When AlLiPd2 (space group #225) is calculated with r2SCAN meta-GGA, the formation enthalpy is -0.81 eV per atom. When PbSc2RuO6 (space group R3) (+2% biaxial strain in the (0001) plane) is calculated with PBEsol+SOC, the D(E) averaged from about 0.2 eV below to about 0.2 eV above EF is 0.466 states/eV per atom, the largest atomic spin magnetic moment is 1.363 Bohr magnetons and the magnitude of the largest atomic orbital magnetic moment is 0.076 Bohr magnetons. We ran r2SCAN meta-GGA on CCu2ScW (space group #143) and found that its average volume per atom is 13.2 Å^3/atom. We ran r2SCAN meta-GGA on Al6Ca2Zn (space group #12) and found that its imaginary dielectric function ε2 (interband only) at 3 eV is 16 and its imaginary dielectric function ε2 (interband only) at 5 eV is 3.8.